{"compound": "Ba2VS2Se2", "space_group": "I4/mmm", "method": "PET-OMat-S (machine-learned potential)", "compression modulus [GPa]": 51}
{"compound": "Lu3O4Br", "space_group": "Cmcm", "system": "temperature: 300, mass of: Lu, mass: 88.9", "method": "Boltzmann equation in r²SCAN, with Lu's mass set to 88.9", "share of κ_lat due to interband phonon tunnelling at 300 K (r2SCAN, Boltzmann equation, mass substitution on one element) [%]": 4.10, "r2SCAN BTE 4ph share of heat-carrying phonon scattering at T = 300 K with mass substitution on one element [%]": 8.5, "mean free path above which phonons carry half of the heat at 300 K (Boltzmann transport equation, r²SCAN, altered mass for one element) [nm]": 14.2, "lattice thermal conductivity along the a axis at 300 K from the Boltzmann transport equation in r2SCAN with the atomic mass of one element changed [W m-1 K-1]": 8.49, "κL along b at 300 K (r2SCAN, phonon BTE, modified mass for one element) [W m-1 K-1]": 4.81, "r²SCAN Boltzmann transport lattice thermal conductivity κ_lat along c at 300 K with an artificial mass for one element [W m-1 K-1]": 7.47}
{"compound": "Ti6MnCo5", "space_group": "Immm", "method": "r2SCAN meta-GGA", "d ln M/d ln V": 3.24, "bulk modulus of elasticity [GPa]": 161}
{"compound": "Zr3PdAl3Ge2", "space_group": "P-62m", "method": "PET-OMat-S (machine-learned potential)", "softest optical mode frequency at q = 0 (negative if unstable) [cm⁻¹]": 78.31}
{"compound": "Ag7CuF12", "space_group": "P-1", "method": "r²SCAN+U", "average volume per atom [Å³/atom]": 14.1}
{"compound": "EuMg2H6", "space_group": "P4/mmm", "method": "r2SCAN meta-GGA", "number of electrons in occupied 5d states per Eu atom": 1.8, "Eu 5d-band center vs. EF (occupied states) [eV]": -5.19, "number of electrons in occupied 4f states per Eu atom": 6.9, "Eu 4f-band center vs. EF (occupied states) [eV]": -0.36, "number of electrons in occupied 1s states per H atom": 1.4, "H 1s-band center vs. EF (occupied states) [eV]": -5.07}
{"compound": "MgNi6Zn5", "space_group": "Immm", "method": "r2SCAN meta-GGA", "bare plasma frequency ωpl [eV]": 5.74, "root mean square (RMS) electron velocity on the Fermi surface [×10⁵ m/s]": 7.42, "ρ0 × λ [×10⁻¹⁶ Ω m²]": 11.5, "plasma frequency along the direction where it is lowest [eV]": 4.80, "largest principal value of ωp [eV]": 7.25, "product of resistivity and electron mean free path along the most favourable axis [×10⁻¹⁶ Ω m²]": 7.25}
{"compound": "Ba2LaRuO6", "space_group": "R-3", "system": "+1% [11-20] uniaxial strain", "method": "PBEsol+DMFT", "remark": "not the ground state", "maximum dynamically screened moment of a d shell in the paramagnetic state [Bohr magnetons]": 2.393, "largest instantaneous d-shell magnetic moment [Bohr magnetons]": 2.704}
{"compound": "MoFe4Ni", "space_group": "F-43m", "method": "HSE06 hybrid DFT", "theoretical band gap Eg [eV]": 0.00}
{"compound": "K3As", "space_group": "P6_3/mmc", "method": "HSE06 + SOC", "carrier concentration n = p in the undoped material at 600 K [cm⁻³]": 1.4e+17, "carrier concentration n = p in the undoped material at 900 K [cm⁻³]": 2.3e+18}
{"compound": "KAgHfSeS2", "space_group": "P2_1/m", "method": "r2SCAN meta-GGA", "theoretical smallest direct gap including spin–orbit coupling (SOC) [eV]": 0.75}
{"compound": "AgCuGeSe3", "space_group": "Cc", "system": "electrons", "method": "HSE06 + SOC", "Seebeck coefficient α for a doping density of 1e+18/cm³ at 300 K [μV K⁻¹]": -188, "Seebeck coefficient α for a doping density of 1e+19/cm³ at 300 K [μV K⁻¹]": -64, "Seebeck coefficient α for a doping density of 1e+20/cm³ at 300 K [μV K⁻¹]": -35}
{"compound": "Ca2CuAuP2", "space_group": "P-6m2", "method": "r2SCAN meta-GGA", "NN Au–P separation [angstrom]": 2.40, "NN Cu–P separation [angstrom]": 2.40, "NN Ca–Cu separation [angstrom]": 3.09}
{"compound": "Tl2MnGeTe4", "space_group": "I-42m", "method": "HSE06 hybrid DFT", "theoretical smallest direct gap [eV]": 0.78, "theoretical energy gap including spin-orbit interaction [eV]": 0.65}
{"compound": "CuAu5In2", "space_group": "Pmm2", "system": "under biaxial strain of +2% in the (010) plane", "method": "r2SCAN meta-GGA", "a [angstrom]": 4.720, "b [angstrom]": 5.820, "unit cell dimension c [angstrom]": 5.225, "density [g/cm^3]": 14.78, "average nearest-neighbor distance ⟨dNN⟩ [angstrom]": 2.844, "distance from indium to the closest atom in its first coordination shell [angstrom]": 2.865}
{"compound": "Mg2PtGa", "space_group": "P63/mmc", "method": "r2SCAN meta-GGA", "number of electrons in occupied 5d states per Pt atom": 9.2, "Pt 5d-band center vs. EF (occupied states) [eV]": -3.73, "number of electrons in occupied 4s states per Ga atom": 1.5, "Ga 4s-band center vs. EF (occupied states) [eV]": -6.68, "number of electrons in occupied 4p states per Ga atom": 3.0, "Ga 4p-band center vs. EF (occupied states) [eV]": -3.06}